DFT results

| crystal | symmetry | case | theory | surface energy σ [J/m²] |
|---|---|---|---|---|
| Sc4Ni3Si | Pmm2 | (001) surface, no spin | r2SCAN meta-GGA | 1.09 |